First-principles data

crystal & symmetry & theory & result \\
\hline
TmRuSi & Pnma, #62 & r2SCAN & unit-cell volume 206.9 Å³; number of formula units Z 4 \\
Ag5SbO4S & P4/nmm, #129 & PBEsol & unit cell volume (Z = 2) 359.7 Å³; volume per atom 16.35 Å³ \\
Pt & R-3m, #166 & rev-vdW-DF2 & unit cell volume (hexagonal axes, 9 atoms) 140.3 Å³ \\
Na2CdGeS4 & I-42m, #121 & r2SCAN & volume of the conventional unit cell (Z = 2) 341.3 Å³ \\
ErAuGe & P63mc, #186 & r2SCAN & cell volume (Z = 2) 121.9 Å³ \\
Ag2CoGe2Te5 & P21/c, #14 & r²SCAN+rVV10 & unit cell volume 1978 Å³; number of atoms in the cell 80; volume per atom 24.73 Å³ \\
Pd4CdGa & P1, #1 & r2SCAN & unit cell volume (6 atoms) 93.94 Å³ \\
Ba7Cl2F12 & P-6, #174 & r2SCAN & conventional cell volume 408.2 Å³; number of formula units Z 1 \\
Au2SnSb & P4/mmm, #123 & MS-PBEl & volume of the conventional unit cell (Z = 1) 90.77 Å³ \\
BaPbI & R-3m & r²SCAN+D3(BJ) & unit cell volume (hexagonal axes, Z = 6) 789.2 Å³; volume per atom 43.84 Å³ \\
HgMg4Se2Te3 & R3m, #160 & r2SCAN & unit cell volume (hexagonal axes) 931.4 Å³; number of formula units Z 3; volume per atom 31.05 Å³ \\
Na2AgScF6 & Fm-3m, #225 & PBE & unit cell volume 677.8 Å³; number of formula units Z 4 \\
CTe2 & Cmce, #64 & r²SCAN+D4 & unit-cell volume (12 atoms) 415.6 Å³ \\
SrNi2As2 & P4/nmm & PBEsol & volume of the conventional unit cell (Z = 2) 168.0 Å³; volume per atom 16.80 Å³ \\
KNbMoO6 & R3m, #160 & r2SCAN & volume of the conventional unit cell (hexagonal axes) 368.0 Å³; number of atoms in the cell 27 \\
BiTlSeTe & P-6m2, #187 & r²SCAN+rVV10 & cell volume V (8 atoms) 257.8 Å³; volume per atom 32.22 Å³ \\
Ga2Al3Sb5 & Imm2, #44 & PET-OMAD-S (machine-learned potential) & cell volume 577.7 Å³; number of atoms in the cell 20 \\
antifluorite K2Te & - & PET-MAD-S 1.6 (machine-learned potential) & cell volume (12 atoms) 542.1 Å³ \\
BaCaS2 & P4/mmm, #123 & PET-OMAD-S (machine-learned potential) & cell volume 111.1 Å³; number of atoms in the cell 4; volume per atom 27.78 Å³ \\
NiFe & Pmmn & MACE-MPA-0 (machine-learned potential) & unit cell volume (Z = 2) 46.05 Å³; volume per atom 11.51 Å³ \\
SrAl2Si2 & P-3m1, #164 & PET-MAD-S 1.6 (machine-learned potential) & conventional cell volume 113.7 Å³; number of formula units Z 1; volume per atom 22.73 Å³ \\
CaY2Se3 & P-3m1 & r2SCAN & volume of the conventional unit cell 147.3 Å³; number of atoms in the cell 6 \\
SrCaZn2 & Pmc21 & r2SCAN & cell volume 231.9 Å³; number of atoms in the cell 8; volume per atom 28.99 Å³ \\
Al4As3Sb & I-42m, #121 & LDA & unit cell volume 378.7 Å³; number of formula units Z 2; volume per atom 23.67 Å³ \\